MnFeCo (space group Fmm2, No. 42) was studied in MACE-MPA-0 (machine-learned potential), where its cell volume equals 134.2 Å³ and its number of formula units Z equals 4.

K₂MoOS₃ (space group Pnma, No. 62) was studied in r2SCAN+rVV10, where its cell volume equals 703.6 Å³ and its number of formula units Z equals 4.